{"formula": "AgRh(PO4)2", "sg": "P-1", "xc": "r2SCAN", "remark": "without LO-TO splitting", "highest zone-center phonon [cm⁻¹]": 1100}
{"formula": "Li2SrNpF8", "sg": "C2", "xc": "HSE06", "theoretical least direct gap [eV]": 4.06}
{"formula": "K2PuBr2Cl4", "sg": "C2/m", "xc": "r²SCAN+rVV10", "site moments (Pu) [μB]": 3.87, "site moments (Br) [μB]": -0.03}
{"formula": "mercury selenide (HgSe)", "sg": "Pmmn", "xc": "r²SCAN+rVV10", "interband ε2 (0.5 eV)": 2.4, "interband ε2 (0.75 eV)": 2.7, "interband ε2 (1 eV)": 2.9, "interband ε2 (1.25 eV)": 3.3, "interband ε2 (1.5 eV)": 4.3, "interband ε2 (2 eV)": 9.7}
{"formula": "V4Au2CN", "sg": "P-3m1", "xc": "r2SCAN", "bulk modulus [GPa]": 193}
{"formula": "InAl2As3", "sg": "Pmn21", "xc": "PET-OMAD-S (machine-learned potential)", "remark": "without LO-TO splitting", "highest zone-center phonon [cm⁻¹]": 357}
{"formula": "Zn3BeTe4", "sg": "P-43m", "xc": "r²SCAN+rVV10", "hydrostatic bulk modulus [GPa]": 54.2}
{"formula": "NiNbF8", "sg": "P-1", "xc": "r²SCAN+U+rVV10", "volume [Å³ per atom]": 13}